{"formula": "Nb2CaO4", "sg": "No. 57", "case": "T = 600 K", "xc": "DFT (r2SCAN)", "cubic-to-harmonic force ratio in percent at classical thermal displacements": 15, "four-phonon scattering as a percentage of all scattering of heat-carrying phonons": 6, "off-diagonal contribution to lattice thermal conductivity in percent": 4}
{"formula": "Bi3LuO6", "sg": "No. 148", "xc": "derived from HSE06, and from the study of self-trapping (r2SCAN, with the carrier's self-interaction removed), with any spin-orbit correction", "theoretical Eg (incl. any SOC shift) − small electron polaron level depth [eV]": 1.24}
{"formula": "BaMo3(BO3)4", "sg": "C2", "xc": "r2SCAN+U", "theoretical smallest direct band-gap energy Eg,dir [eV]": 0.96}
{"formula": "Ta2FeCaN4", "sg": "No. 63", "xc": "DFT (r2SCAN)", "shortest Fe–N bond length [Å]": 1.89, "shortest Ta–N bond length [Å]": 2.04, "shortest Ca–N bond length [Å]": 2.34}
{"formula": "BaP2S6", "sg": "C2/c", "xc": "r2SCAN+rVV10", "E(VB) − E(VB−1) [eV]": 0.15}
{"formula": "AlMn2NiLi2O8", "sg": "No. 4", "xc": "r2SCAN+U", "formation energy per atom [eV per atom]": -2.15}
{"formula": "AuRuSc2", "sg": "No. 123", "xc": "DFT (r2SCAN)", "formation energy per atom [eV per atom]": -0.73}
{"formula": "AgSr8", "sg": "No. 139", "case": "(100)-oriented surface, film thickness 6.8 Å", "xc": "optB88-vdW", "remark": "doubtful: it includes the strain energy of another functional's geometry", "surface energy γ [J m⁻²]": 0.39}
{"formula": "PtZrSr", "sg": "No. 129", "xc": "DFT (r2SCAN)", "interband ε2 at 0.5 eV": 24, "interband ε2 at 0.75 eV": 13, "interband ε2 at 1 eV": 9.6, "interband ε2 at 1.25 eV": 6.6, "interband ε2 at 1.5 eV": 12, "interband ε2 at 2 eV": 17}
{"formula": "ZrRuCo4", "sg": "F-43m", "case": "+1% biaxial strain in the (001) plane", "xc": "SevenNet-0 (machine-learned potential)", "elastic strain energy [meV per atom]": 1.600, "average of the two in-plane principal stresses (tension taken as positive) [GPa]": 1.980}
{"formula": "Hg2SrF8", "sg": "No. 97", "xc": "DFT (r2SCAN)", "incompressibility [GPa]": 32}
{"formula": "CaBi4S7", "sg": "Cm", "xc": "r2SCAN with spin–orbit coupling", "remark": "The undoped crystal's own electrons and holes change the coefficient by 10 μV/K or more up to 10¹⁹ per cm³ at 900 K, and the second set's often at heavier doping and lower temperature too. Those values, of which some even have their sign reversed, hang on the gap, and on giving electrons and holes the same relaxation time. r2SCAN usually makes a gap too narrow. HSE06 gives these bands a gap of 1.00 eV", "undoped Seebeck coefficient at 600 K [uV/K]": -302, "undoped Seebeck coefficient at 900 K [uV/K]": -260}
{"formula": "holmium/indium phosphide (100) metal-semiconductor junction", "xc": "r2SCAN with HSE06 band edges", "remark": "this method failed a lab check: a barrier's change between two contacts on one III–V crystal; this method failed a lab check: a barrier's change between two nitrides or other such compounds on Si or Ge; 4f levels left out", "electron injection barrier [eV]": 0.0283, "hole injection barrier [eV]": 1.31}
{"formula": "ZnBe2Se3", "sg": "Cc", "xc": "DFT (r2SCAN)", "magnetization M [μ_B/atom]": 0.00}
{"formula": "Pt2La3Ca", "sg": "No. 26", "xc": "DFT (PBEsol)", "V/N [Å^3/atom]": 27.3}
{"formula": "PtMg2Ag3O6", "sg": "No. 12", "case": "T = 300 K", "xc": "DFT (r2SCAN)", "remark": "metallic, and in good metals electrons carry most of the heat; the lattice part leaves out scattering by electrons, so may be too high", "lattice thermal conductivity along the a axis [W/(m·K)]": 12, "κph ∥ b [W/(m·K)]": 11, "lattice part of the thermal conductivity along c [W/(m·K)]": 23}